{"formula": "Al6InN7", "sg": "#160", "case": "under uniaxial strain of +1% in the [0001] direction, other dimensions fixed", "xc": "r2SCAN", "lowest ω_opt(Γ) (< 0 if imaginary) [cm⁻¹]": 69.63, "one-third of the trace of the high-frequency dielectric tensor": 4.689, "long-wavelength refractive index n_∞ averaged over polarisation directions": 2.165}
{"formula": "CoNi2Cd3", "sg": "P4/mmm", "xc": "PET-OMat-S (machine-learned potential)", "lowest ω_opt(Γ) (< 0 if imaginary) [cm⁻¹]": 92.41}
{"formula": "ZnK4Sb2", "sg": "#166", "case": "(10-10) in-plane biaxial strain of +2%, no out-of-plane cell relaxation", "xc": "PET-OMAD-S+D3(BJ) (machine-learned potential)", "lowest ω_opt(Γ) (< 0 if imaginary) [cm⁻¹]": 23.09}
{"formula": "LiRbKSb", "sg": "F-43m", "xc": "PET-OMat-S+D3(BJ) (machine-learned potential)", "lowest ω_opt(Γ) (< 0 if imaginary) [cm⁻¹]": -76.70}
{"formula": "FeB-type MnB", "sg": "Pnma", "xc": "HSE06", "remark": "doubtful", "lowest ω_opt(Γ) (< 0 if imaginary) [cm⁻¹]": 210.1}
{"formula": "SnTi2O", "sg": "Cmmm", "xc": "r2SCAN", "lowest ω_opt(Γ) (< 0 if imaginary) [cm⁻¹]": 96.74}
{"formula": "PtMn", "sg": "#51", "xc": "r2SCAN", "remark": "not the ground state; doubtful", "lowest ω_opt(Γ) (< 0 if imaginary) [cm⁻¹]": 39.88}
{"formula": "AlLaLi2O4", "sg": "#121", "xc": "optB88-vdW", "lowest ω_opt(Γ) (< 0 if imaginary) [cm⁻¹]": 181.8}